Task: estimate the r2SCAN result for the (010) surface of titanium vanadium nitride (Ti$_3$VN$_4$) (Cmmm, No. 65) (terminated by TiVN$_2$ over Ti$_2$N$_2$ and, on the other side, terminated by Ti$_2$N$_2$ over TiVN$_2$).
Answer: mean surface excess energy per unit area 1.50 J m⁻² and isotropic part of the mean tensile surface stress 4.4 N/m

Task: estimate the r2SCAN with HSE06 band edges result for Cl$_\text{S}$ in Y$_2$OS$_2$ (P2$_1$/c, No. 14) (at (0.18, 0.63, 0.58), Wyckoff 4e, for the growth condition that minimizes the defect's E$_f$).
Answer: ΔE$_f$(q = +1) with the Fermi energy at the VBM -2.30 eV and ΔE$_f$(q = 0) with the Fermi energy at the VBM 1.18 eV